Formula  Symmetry  Method  Remark  Result
Co5Fe  P-3m1, #164  r2SCAN  -  net moment per formula unit 12.20 μB
Au2CaO4  I41/amd, #141  r2SCAN+U  -  total spin moment 0.00 μB/formula unit
MgRb2Sb4O12  C2/m, #12  r2SCAN+rVV10  -  net moment per formula unit 0.00 μB
tetragonal Ruddlesden-Popper Sr3Hf2O7  I4/mmm  HSE06  -  net magnetic moment 0.00 μB per formula unit
Zn2SiO5  Imm2  r2SCAN  -  magnetic moment 0.00 μB per formula unit
1T-niobium(IV) selenide  P-3m1, #164  r2SCAN  -  net magnetic moment per formula unit 0.00 μB
CrNbP3  P21/m, #11  r2SCAN+rVV10  -  total magnetic moment per formula unit 0.00 μB
Pd2CoMn  Pmmm, #47  WC  another spin order may be lower  net moment 6.33 μB per formula unit
Pt4PdMn5  C2/m, #12  r2SCAN  -  magnetic moment 0.00 μB/formula unit
SnNi6Mn  P4/mmm, #123  MS1  another spin order may be lower  net moment per formula unit 6.72 μB
Pt3Co  Pm-3m, #221  LDA  -  magnetic moment per formula unit 2.61 μB
NiCuRb2Cl6  Cmmm, #65  r2SCAN+rVV10  -  net moment 0.00 μB/formula unit
PbZn3S4  I-42m  r2SCAN+rVV10  -  total spin moment 0.00 μB/formula unit
Ga2BaH  P3m1, #156  PBEsol  -  total magnetic moment 0.00 μB per formula unit
Ni2NbLiAs2  R3m, #160  r2SCAN  -  magnetic moment 0.00 μB per formula unit
Mg2GaAlO5  Ima2  r2SCAN  -  total magnetic moment 0.00 μB/formula unit
Ni12Ga3Sn  Im-3m  r2SCAN  -  total magnetic moment per formula unit 3.27 μB
TiRuFe2  P4/mmm  revTPSS  not the ground state  total spin moment 5.19 μB/formula unit
iron monoxide (FeO)  Fm-3m, #225  PBE+U  in its own antiferromagnetic order  magnetic moment per formula unit 0.00 μB
Mg2MnZnO4  P4mm  PBEsol  not the ground state  total spin moment 4.75 μB/formula unit
Nb3SiTe6  Pc, #7  r2SCAN+rVV10  the magnetic order is undecided  net moment 0.33 μB/formula unit
NpK2O4  I4/mmm, #139  r2SCAN+U  -  total magnetic moment 0.00 μB/formula unit
GaAl2RuMn2  I4mm, #107  PBEsol  another spin order may be lower  total magnetic moment 4.17 μB per formula unit
WFe2O6  I4122, #98  PBE  -  net moment 0.00 μB/formula unit
In2SrAs2  P63/mmc, #194  HSE06  -  total spin moment 0.00 μB per formula unit
TiCd7Hg8O16  C2/m, #12  HSE06  -  total spin moment per formula unit 0.00 μB
Co3W  Pm-3n, #223  TASK  another spin order may be lower  magnetic moment 2.94 μB per formula unit
(C12H8Cl)Cl  P-1  r2SCAN+D4  -  net magnetic moment 0.00 μB/formula unit
K2TeBr6  P4/mnc  r2SCAN+rVV10  -  magnetic moment 0.00 μB/formula unit
MnBiCsSe3  Cmcm, #63  r2SCAN+rVV10  -  total spin moment 0.00 μB/formula unit
ZnCo3Mn5Nb3  P3m1, #156  AM05  another spin order may be lower  total magnetic moment 0.84 μB/formula unit
LiPtAsS2  Cmc21  PBE  -  total magnetic moment 0.00 μB per formula unit